DFT results

ZrSi2-type HfGe₂ (021)/cubic GaAs (110) interface / r2SCAN+rVV10 with HSE06 band edges (remark: this method failed a lab check: a barrier's change between two metals on one substrate) / barrier height ΦBn 0.63 eV / barrier height ΦBp 0.67 eV
CsCl-type LiTl (100)/monoclinic In₆S₇ (001) interface / r2SCAN+rVV10 with HSE06 band edges (remark: this method failed a lab check: a barrier's change between two metals on one substrate) / barrier height ΦBn 0.0202 eV / barrier height ΦBp 0.685 eV
γ′-Cu₃Al (100)/orthorhombic AlGaN₂ (010) [wurtzite (10-10)] interface, coincidence cell 3 / r2SCAN+rVV10 with HSE06 band edges (remark: this method failed a lab check: a barrier's change between two metals on one substrate) / barrier height ΦBn 2.00 eV / barrier height ΦBp 2.39 eV
Pmmn Cu3Ge(001) on R3m KBrO3(11-20) / r2SCAN+rVV10 with HSE06 band edges (remark: this method failed a lab check: a barrier's change between two metals on one substrate) / barrier height ΦBn 1.29 eV / barrier height ΦBp 3.49 eV